Simulation summary

With DFT (r2SCAN), we obtain for Sr3Bi9Ta7SiO36 in No. 1 a cell volume (Z = 1) of 756.6 Å³ and a volume per atom of 13.51 Å³.

With r2SCAN+rVV10, we obtain for Zn3Te2Se in No. 9 a cell volume (Z = 4) of 626.9 Å³.

Calculations on Cs2S2O6 in P63mc with DFT (r2SCAN) yield a cell volume of 407.8 Å³, a number of atoms in the cell of 20 and a volume per atom of 20.39 Å³.

Calculations on Ti3Ni3GeSi2 in P-6 with DFT-PBE yield a cell volume of 121.4 Å³, a number of atoms in the cell of 9 and a volume per atom of 13.49 Å³.

Calculations on Fe2PtPd in No. 47 with DFT-PBEsol yield a cell volume (4 atoms) of 53.18 Å³.

With rVV10, we obtain for WMo3S3Te5 in No. 8 a cell volume of 565.5 Å³ and a number of formula units Z of 2.

Calculations on Fe2AuPdNi4 in No. 123 with DFT-PBEsol yield a cell volume (Z = 1) of 96.69 Å³.

Calculations on In2PAs in No. 46 with DFT (r2SCAN) yield a cell volume (32 atoms) of 866.7 Å³.

With r2SCAN-L, we obtain for NaGeSb in No. 186 a cell volume (Z = 2) of 167.3 Å³.

With DFT (r2SCAN), we obtain for PrRu4As12 in Im-3 a cell volume of 622.9 Å³ and a number of atoms in the cell of 34.

With DFT (r2SCAN), we obtain for Zr5Ge2As2 in No. 64 a cell volume of 703.1 Å³ and a number of formula units Z of 4.

With r2SCAN+U, we obtain for Mn2CrCl6 in No. 12 a cell volume (18 atoms) of 433.3 Å³.

Calculations on Mg3Au2Cu in Cmmm with AM05 yield a cell volume (12 atoms) of 199.4 Å³.

Calculations on Na2MnI2Br2 in No. 65 with r2SCAN+U+rVV10 yield a cell volume (14 atoms) of 427.3 Å³ and a volume per atom of 30.52 Å³.

With r2SCAN+rVV10, we obtain for Rb2AgAsS4 in Fddd a cell volume of 1839 Å³, a number of formula units Z of 8 and a volume per atom of 28.73 Å³.

Calculations on LuNbO4 in No. 13 with MACE-MPA-0 (machine-learned potential) yield a cell volume (Z = 2) of 144.8 Å³ and a volume per atom of 12.07 Å³.

Calculations on GaSb-I with WC yield a cell volume (8 atoms) of 228.3 Å³.

With PET-OMat-S (machine-learned potential), we obtain for zinc blende BeSe a cell volume (8 atoms) of 138.9 Å³.

Calculations on Fe2Pt3Ni in No. 12 with hybrid DFT (HSE06) yield a cell volume (12 atoms) of 167.7 Å³.

Calculations on K4Nb2S11 in No. 29 with RPBE yield a cell volume of 2090 Å³ and a number of formula units Z of 4.

Calculations on ZnAs in No. 2 with DFT (r2SCAN) yield a cell volume of 83.19 Å³, a number of formula units Z of 2 and a volume per atom of 20.80 Å³.

With DFT (r2SCAN), we obtain for LaAg4Ga2 in No. 65 a cell volume (Z = 2) of 280.6 Å³.

With BEEF-vdW, we obtain for CsKAsH in P3m1 a cell volume of 147.7 Å³, a number of formula units Z of 1 and a volume per atom of 36.92 Å³.

Calculations on MgNiPI in No. 25 with DFT (LDA) yield a cell volume of 93.83 Å³ and a number of formula units Z of 1.